Simulation summary

HSE predicts that Sr incorporated on the K sublattice in KAuH₃ [I4/mmm] (substituted fraction x = 1/8) (remark: doubtful) has a net spin magnetization integrated over the cell of 0.000 μB and a highest spin magnetic moment among all atomic sites of 0.000 μB.

r²SCAN+rVV10 predicts that Tl₂TeI₆ [P2₁/c] has an enthalpy of formation of -0.42 eV per atom.

r²SCAN predicts that Nb₂PtSn [P4/mmm] has an unscreened intraband plasma energy of 5.03 eV, a minimum Drude plasma frequency over polarization directions of 3.58 eV, a lowest plasmon excitation energy of 20.43 eV, a plasmonic quality factor −ε1/ε2 at 633 nm of 0.22, a fraction of incident sunlight absorbed by an opaque specimen of 38 % and a T_lum (film thickness 10 nm) of 27 %.

r²SCAN+rVV10 predicts that CsCuS4 [P-1] has an E_above_hull of 15 meV atom⁻¹, a cohesive energy of 3.41 eV per atom and a volumetric mass density of 3.47 g/cm^3.

r²SCAN+rVV10 with HSE06 band edges predicts that a S-site vacancy in K₅AgO₂S [P4/mmm] (remark: further charges may be stable) has a 300 K emission peak width (FWHM) for capture of a CBM electron by the +2 charge state of 0.43 eV.

r²SCAN gives Ba2AuIn [P21/m] an interband ε2 at 0.5 eV of 48, an interband ε2 at 0.75 eV of 43, an interband ε2 at 1 eV of 22, an interband ε2 at 1.25 eV of 20, an interband ε2 at 1.5 eV of 16 and an interband ε2 at 2 eV of 11.

r²SCAN+U gives 9R-BaMnO₃ (at T = 300 K) an upper cut-off frequency enclosing 50% of the integrated spectral thermal conductivity κ(ω) for 100 nm grains of 93 cm⁻¹ and an upper cut-off frequency enclosing 90% of the integrated spectral thermal conductivity κ(ω) for 100 nm grains of 376 cm⁻¹.

r²SCAN predicts that Sc₂OsSn [P4/mmm] has a cell volume per atom of 19.9 A^3/atom.

r²SCAN+SOC gives hole-type charge carriers in PbSnTe₂ [R3̄m] (remark: The undoped crystal's own electrons and holes change the coefficient by 10 μV/K or more up to 10¹⁸ per cm³ at 300 K, up to 10¹⁹ at 600 K and up to 10²⁰ at 900 K, and the second set's often at heavier doping and lower temperature too. Those values hang on the gap, and on giving electrons and holes the same relaxation time. r2SCAN usually makes a gap too narrow. HSE06 gives these bands a gap of 0.06 eV) a thermopower S with 1e+18 carriers/cm³ at 600 K of 60 uV/K, a thermopower S with 1e+19 carriers/cm³ at 600 K of 202 uV/K, a thermopower S with 1e+20 carriers/cm³ at 600 K of 195 uV/K and a thermopower S with 1e+21 carriers/cm³ at 600 K of 79 uV/K.

r²SCAN predicts that Ca₂ZnAl [Amm2] has a bulk resistivity times mean free path along the axis where the product is largest of 34.1 ×10⁻¹⁶ Ω m².

HSE gives UCo₄Ga [F4̄3m] a cell volume per atom of 12.6 A^3/atom.

r²SCAN predicts that BaAu₆Sn₂ [P4/mmm] has a CIELAB lightness L* of 84, a CIELAB a* of -2, a CIELAB b* of -1 and a chroma in the CIE L*a*b* colour space of 3.

r²SCAN predicts that LiTiO(PO₄) [Pnma] has a largest phonon frequency in the Brillouin zone of 1187 cm⁻¹, a highest longitudinal-optic mode frequency at the Brillouin zone centre of 1187 cm⁻¹, a ⟨ωph⟩ of 476 cm⁻¹, a Debye temperature from the mean lattice vibrational frequency of 912 K, a widest phononic band gap of 104 cm⁻¹ and a zero-point energy (ZPE) of 88.4 meV atom⁻¹.

r²SCAN+U+rVV10 predicts that Fr2LiCrCl6 [P-3m1] has an E_above_hull of 0.0 meV atom⁻¹, a volumetric mass density of 4.39 g/cm^3 and a ΔEf with SOC of -1.966 eV per atom.

r²SCAN gives ZrPd₂Zn₃ [P4mm] a cell volume per atom of 15.5 A^3/atom.

r²SCAN predicts that Zr₆Al₂P [P6̄2m] (remark: metallic, and in good metals electrons carry most of the heat) has a Wiedemann–Franz electronic thermal conductivity at 300 K of 12 W m⁻¹ K⁻¹, a bulk modulus divided by modulus of rigidity of 1.99, a longitudinal speed of sound of 5.91 km/s, a shear sound velocity of 3.24 km/s, a Debye sound velocity vD of 3.61 km/s, a θD of 393 K and a κ_min of 0.92 W m⁻¹ K⁻¹.

r²SCAN+rVV10 gives NpI5 [P-1] a Np-site μ_spin magnitude (incl. SOC) of 2.88 μB.

r²SCAN+rVV10 with HSE06 band edges gives Fd-3m LaPt2(110) on Fm-3m K2Se(110), fit 2 (remark: this method failed a lab check: a barrier's change between two metals on one substrate) an Ec − EF at the interface of 0.327 eV and an EF − Ev at the interface of 2.63 eV.

r²SCAN+SOC predicts that electrons in Ag3WO3F3 [R3] has a thermopower S with 1e+18 carriers/cm³ at 900 K of -593 uV/K, a thermopower S with 1e+19 carriers/cm³ at 900 K of -396 uV/K, a thermopower S with 1e+20 carriers/cm³ at 900 K of -207 uV/K and a thermopower S with 1e+21 carriers/cm³ at 900 K of -70 uV/K.

PBE0 predicts that a defect pair of Y incorporated on the Zr sublattice and F in an interstitial position in m-ZrO₂ (remark: Y_Zr–F_i(0) can rearrange into a lower defect; the host may rearrange around Y_Zr–F_i(0); Y_Zr–F_i can rearrange into a lower defect) has a (2-/0) defect level above the top of the valence band of 2.23 eV.

r²SCAN+rVV10 with HSE06 band edges gives the 1L-MoTe₂/WSi₂(110) interface (remark: this method failed a lab check: a barrier's change between two contacts, against spectra) an Ec − EF at the interface of 0.562 eV and an EF − Ev at the interface of 0.814 eV.

r²SCAN+U, an upper bound predicts that tetragonal perovskite TiSnO3 [P4mm] has an energy gain from the polar distortion of 114.6 meV atom⁻¹ and a polarisation reversal barrier of 114.6 meV atom⁻¹.

r²SCAN+rVV10 predicts that Ba₆Ge₂I₃Cl [C2/m] has a DOS(EF) of 0.13 per eV per atom.

HISS gives a (0 1 0) slab of CaAgGe₂ [P2₁/m] (4.2 Å thick layer) a work function φ of 4.19 eV.

r²SCAN+U gives La2FeCrO6 [P21/c] (at 600 K) a lattice thermal conductivity along the a axis within a single 100 nm grain of 2.2 W m⁻¹ K⁻¹, a b-axis lattice thermal conductivity of a single 100 nm grain of 2.0 W m⁻¹ K⁻¹ and a lattice thermal conductivity along the c axis within a single 100 nm grain of 2.0 W m⁻¹ K⁻¹.

r²SCAN predicts that Ca2(HF)2(AsF6)(HF2)2F [P4322] has a me* of 1.40 m₀.

r²SCAN+SOC predicts that C₁₀H₁₂AgN₇O₃ [P1̄] has a valence-band spin splitting of 0.00 meV, a linear-in-k valence-band spin-splitting parameter of 0.00 eV Å, a conduction-band spin splitting Δc of 0.00 meV and a spin-splitting coefficient αCB of 0.00 eV Å.

HSE gives TiSnS₄ [I4̄] a calculated smallest direct gap of 2.295 eV.

HISS gives Na₂Li₂CaBi₂ [R3̄m] a calculated smallest direct gap of 1.177 eV and a harmonic average of the effective mass of holes over crystal directions of 0.202 m₀.

r²SCAN+rVV10 gives amorphous TiO₂-ZrO₂ (molar ratio 50:50) (remark: a learned potential made the glass) a gravimetric density of 4.792 g/cm^3, a Young's modulus E of 131.861 GPa, an avg. CN of cations of 6.137, a mean bond length of 2.046 Å and a formation energy per atom (E_form) of -3.484 eV per atom.

r²SCAN gives Dy₂FeGa₆ [Fm3̄m] a bulk modulus B0 of 89 GPa.

PBEsol+DMFT gives TaRh [P4/nmm] a largest screened d-shell local moment in the paramagnetic phase of 0.085 μB, a maximum equal-time d-shell moment of 1.244 μB and a quasiparticle mass enhancement of 1.071.